## Ca3Pd4Zn4 (Immm)
DFT-r2SCAN results
imaginary part of the dielectric constant due to interband transitions at 3 eV: 6.2
imaginary part of the dielectric constant due to interband transitions at 5 eV: 4.1

## Ho2Ni2Sn (P4/mbm)
DFT-r2SCAN results
remark: 4f levels left out
theoretical E_g^SOC: 0.00 eV

## Au2Cu3 (R-3m), on the lattice of Au2Ag3
DFT-PBEsol results
density of electronic states g(E) within roughly 0.2 eV on either side of the Fermi level: 0.327 states/eV per atom

## Y2SiO4Se (Pbcm), valence-band holes
r²SCAN with spin–orbit coupling results
thermoelectric power (TEP) at 600 K with doping of 1e+18 per cubic centimetre: 724 μV K⁻¹
thermoelectric power (TEP) at 600 K with doping of 1e+19 per cubic centimetre: 525 μV K⁻¹
thermoelectric power (TEP) at 600 K with doping of 1e+20 per cubic centimetre: 327 μV K⁻¹
thermoelectric power (TEP) at 600 K with doping of 1e+21 per cubic centimetre: 123 μV K⁻¹

## Li3PaV2S6 (C2/m)
DFT-r2SCAN results
mean-field estimate of the ordering temperature: 285 K
Curie-Weiss temperature θ_CW: -267 K

## KBiO3 (P-31c)
DFT-HSE06 results
theoretical bandgap: 2.7 eV
lab value: KBiO3 (phase not stated): band gap 2.04 eV

## AmOCl (P4/nmm), uniaxial strain ε = +1.5% along [110]
DFT-r2SCAN results
remark: doubtful
density of electronic states g(E) within roughly 0.2 eV on either side of the Fermi level: 0.669 states/eV per atom
spin polarization near the Fermi level: 100 %

## C10H20F2N2O2Si2 (P21/c)
DFT-HSE06 results
theoretical bandgap: 6.2 eV

## Rb4La3PuO8 (R-3m)
DFT-r2SCAN results
site-resolved magnetic moment (Pu): 4.41 μB

## Mg3ZrIr4 (Im-3m)
DFT-r2SCAN results
mean atomic volume: 15 A^3/atom

## Sr2ZnInN (P2_1/m)
r²SCAN+rVV10 results
⟨ε_2^inter⟩ (800–2500 nm): 15

## Lu6NpO12 (R-3)
r²SCAN shifted to the HSE06 gap results
refractive index in the long-wavelength limit: 2.04
clamped-ion dielectric permittivity ε(∞): 4.17
refractive index at 589 nm: 2.09
Δn (long-wavelength limit): 0.045
birefringence (λ = 589 nm): 0.048
Abbe number: 31

## Mn3P (I4/mmm), double counting: fixed, bands: r2scan, kelvin: 600
r²SCAN+DMFT at 600 K with a fixed double counting results
magnetic-ion contribution to the states at the poorer edge of the DMFT gap (0 if there is no gap or a wide band sets it): 0.00 %

## CsRb2LiBr4 (Cmcm)
r²SCAN+rVV10 results
average electron effective mass: 0.40 m₀

## Li2PtO3 (C2/m)
DFT-r2SCAN results
per cent change in a-axis length for a unit-cell volume change of 1 per cent: 0.26
percentage b-axis strain at 1% volumetric strain: 0.26
percent c-axis strain at 1% volumetric strain: 0.46

## Mg3Nb6O11 (P-3m1), valence-band holes
HSE06 with spin–orbit coupling results
thermoelectric power (TEP) at 900 K with doping of 1e+18 per cubic centimetre: 577 μV K⁻¹
thermoelectric power (TEP) at 900 K with doping of 1e+19 per cubic centimetre: 588 μV K⁻¹
thermoelectric power (TEP) at 900 K with doping of 1e+20 per cubic centimetre: 394 μV K⁻¹
thermoelectric power (TEP) at 900 K with doping of 1e+21 per cubic centimetre: 205 μV K⁻¹